Computed values

Crystal; Symmetry; Method; Result; lab value
Y2Pt9Cu; P4/mmm; r²SCAN; "energy above hull (E_hull) 32 meV per atom; cohesive energy 5.99 eV per atom; total DOS at the Fermi energy 0.88 per eV per atom; Sommerfeld constant without mass enhancement 24.8 mJ/(mol K²); mass per unit volume 16.96 g/cm3; ΔHf (incl. SOC) -0.686 eV per atom"; -
Sr7Au3; P6_3mc; r²SCAN; "energy above hull (E_hull) 0.0 meV per atom; cohesive energy 2.82 eV per atom; total DOS at the Fermi energy 0.70 per eV per atom; Sommerfeld constant without mass enhancement 16.6 mJ/(mol K²); mass per unit volume 5.19 g/cm3; ΔHf (incl. SOC) -0.540 eV per atom"; -
Sc4Zr2S9; P-3c1; r²SCAN; "energy above hull (E_hull) 69 meV per atom; cohesive energy 5.62 eV per atom; total DOS at the Fermi energy 0.26 per eV per atom; Sommerfeld constant without mass enhancement 9.3 mJ/(mol K²); mass per unit volume 3.39 g/cm3"; -
Mg4Ir7Sb6; Im-3m; r²SCAN; "energy above hull (E_hull) 64 meV per atom; cohesive energy 4.60 eV per atom; total DOS at the Fermi energy 0.22 per eV per atom; Sommerfeld constant without mass enhancement 9.0 mJ/(mol K²); mass per unit volume 11.66 g/cm3; ΔHf (incl. SOC) -0.335 eV per atom"; -
BaAgSe2; P4/mmm; r2SCAN+rVV10; "energy above hull (E_hull) 74 meV per atom; cohesive energy 3.90 eV per atom; total DOS at the Fermi energy 0.30 per eV per atom; Sommerfeld constant without mass enhancement 2.80 mJ/(mol K²); mass per unit volume 5.78 g/cm3"; -
FeNi14Si; P4/mmm; r²SCAN; "energy above hull (E_hull) 31 meV per atom; cohesive energy 4.77 eV per atom; total DOS at the Fermi energy 1.14 per eV per atom; Sommerfeld constant without mass enhancement 42.9 mJ/(mol K²); mass per unit volume 8.88 g/cm3"; -
C28H14I2N4S12; P-1; r2SCAN+rVV10; "energy above hull (E_hull) 378 meV per atom; cohesive energy 4.90 eV per atom; total DOS at the Fermi energy 0.12 per eV per atom; Sommerfeld constant without mass enhancement 17.4 mJ/(mol K²); mass per unit volume 2.11 g/cm3; ΔHf (incl. SOC) 0.222 eV per atom"; -
Pd3Te2; R32; r²SCAN; "energy above hull (E_hull) 0.0 meV per atom; cohesive energy 3.77 eV per atom; total DOS at the Fermi energy 0.34 per eV per atom; Sommerfeld constant without mass enhancement 3.95 mJ/(mol K²); mass per unit volume 8.86 g/cm3; ΔHf (incl. SOC) -0.386 eV per atom"; Pd3Te2 (Rh3Te2 type, Cmcm): density = 9.87 g/cm³ (X-ray density, X-ray diffraction)
CeThNi2Ge2; P-3m1; r²SCAN; "energy above hull (E_hull) 0.0 meV per atom; cohesive energy 5.28 eV per atom; total DOS at the Fermi energy 0.49 per eV per atom; Sommerfeld constant without mass enhancement 6.84 mJ/(mol K²); mass per unit volume 8.92 g/cm3; ΔHf (incl. SOC) -0.787 eV per atom"; -
GdRu2Ge2; I4/mmm; r²SCAN; "energy above hull (E_hull) 0.0 meV per atom; cohesive energy 5.56 eV per atom; total DOS at the Fermi energy 0.48 per eV per atom; Sommerfeld constant without mass enhancement 5.60 mJ/(mol K²); mass per unit volume 9.41 g/cm3"; -
SrRh2Al5; Immm; r²SCAN; "energy above hull (E_hull) 42 meV per atom; cohesive energy 4.54 eV per atom; total DOS at the Fermi energy 0.43 per eV per atom; Sommerfeld constant without mass enhancement 8.08 mJ/(mol K²); mass per unit volume 4.77 g/cm3"; -
SrPd4As2; Cmmm; r²SCAN; "energy above hull (E_hull) 32 meV per atom; cohesive energy 4.09 eV per atom; total DOS at the Fermi energy 0.40 per eV per atom; Sommerfeld constant without mass enhancement 6.58 mJ/(mol K²); mass per unit volume 8.45 g/cm3"; -